B4 Os1 [P4₂/nmc, No. 137], temperature: 300 / Boltzmann equation in the hybrid HSE06 / HSE06 lattice thermal conductivity κ_lat at 300 K, averaged over x, y and z: 88.7 W/(m K) / smallest eigenvalue of κ_lat (HSE06, phonon BTE, T = 300 K): 87.05 W/(m K) / max-to-min anisotropy ratio of the phonon thermal conductivity at 300 K from HSE06 BTE calculations: 1.03 / HSE06 mean relative line width of the phonon modes at 300 K from the Peierls-Boltzmann equation: 0.32 % / κC/(κP + κC) at 300 K (phonon BTE, HSE06): 0.17 %
As3 Ge1 Rh6 Sr1 [P6̄m2, No. 187], point defect Sb_As, on 1 of 9 sublattice sites / optB88-vdW (remark: doubtful: it includes the strain energy of another functional's geometry) / ΔE_sub: 0.41 eV
Br4 Cs2 Mn1 [Pnma, No. 62] / r²SCAN+U+rVV10 / magnetic moment: 0.00 Bohr magnetons per atom
TiAl3-type TaGa₃ / r2SCAN meta-GGA / real part of the dielectric function at 633 nm: 22 / dielectric loss factor ε″ at 633 nm wavelength: 24
Al1 In1 P2 [I4̄2d, No. 122], point defect P_Al, in the growth environment that most promotes this defect / r²SCAN with HSE06 band edges / formation energy (charge +2, Fermi level at VBM): -0.65 eV / formation energy (charge +1, Fermi level at VBM): 0.58 eV / formation energy (charge 0, Fermi level at VBM): 1.97 eV / formation energy (charge -1, Fermi level at VBM): 4.15 eV / formation energy (charge -2, Fermi level at VBM): 6.72 eV
B1 O12 S3 Y1 [C2/c, No. 15], point defect N_O, at (0.03, 0.25, 0.88), Wyckoff 8f, defect E_form minimized over allowed chemical potentials / r²SCAN with HSE06 band edges / formation energy (charge +3, Fermi level at VBM): 2.32 eV / formation energy (charge +2, Fermi level at VBM): 1.60 eV / formation energy (charge +1, Fermi level at VBM): 2.26 eV / formation energy (charge 0, Fermi level at VBM): 3.59 eV / formation energy (charge -1, Fermi level at VBM): 6.51 eV
Pt2AgAu [P2/m] / DFT (PBEsol) (remark: without LO-TO splitting) / highest optical phonon frequency at Γ: 204 cm-1
Fe1 O8 P2 Pa1 [P1̄, No. 2] / r²SCAN+U / calculated Eg: 0.90 eV
LaNi3In2 [P-62m] / r2SCAN meta-GGA / ρ × λ (worst axis): 20.8 ×10⁻¹⁶ Ω m² / degree of transport spin polarisation: 18 %
B3 F5 O2 [P2₁/c, No. 14] / r²SCAN, of the electrons alone, at long wavelengths / birefringence: 0.050 / refr. index: 1.364
wurtz-kesterite Li₂ZnSnSe₄, point defect Al_Zn, in the growth environment that most promotes this defect / r²SCAN with HSE06 band edges / formation energy (charge +1, Fermi level at VBM): -1.15 eV / formation energy (charge -1, Fermi level at VBM): 2.98 eV / formation energy (charge -2, Fermi level at VBM): 5.69 eV / formation energy (charge -3, Fermi level at VBM): 8.56 eV
YScZnAg [F-43m] / PET-OMat-S (machine-learned potential) / G_VRH: 29.32 GPa / polycrystalline Young's modulus (Hill): 76.86 GPa / elastic modulus C11: 95.36 GPa / elastic modulus C12: 53.91 GPa / elastic modulus C44: 36.99 GPa / isotropic Poisson ratio (VRH): 0.311
Nb3MoRu2 [Cmmm] / HSE06 hybrid DFT / lowest Γ-point phonon frequency excluding acoustic modes (imaginary reported as negative): 121.8 cm-1
Mg1 Pd2 Zr1 [Fm3̄m, No. 225] / BEEF-vdW (remark: without LO-TO splitting) / highest optical phonon frequency at Γ: 248 cm-1
a-InGaZnO (atomic ratio In:Ga:Zn:O = 14.3:14.3:14.3:57.1), H interstitial defect, ⟨…⟩ over sites / HSE06 hybrid DFT (remark: this method failed its lab check; a learned potential made the glass; often metastable) / (-1/+1) thermodynamic transition level above the valence band edge: 3.46 eV / (-1/+1) thermodynamic transition level below the conduction band edge: -0.79 eV
Hf2 La2 O5 Te2 [I4/mmm, No. 139], 600 K / r²SCAN+rVV10 / lattice heat conductivity: 3.5 W/(m K) / isotopically pure lattice thermal conductivity: 3.5 W/(m K) / phonon thermal conductivity κph in grains of size 100 nm: 2.7 W/(m K) / lattice heat diffusivity: 1.8 mm²/s / CV: 1.95 MJ/(m³ K) / specific-heat-weighted anharmonic phonon linewidth in percent of frequency: 4.9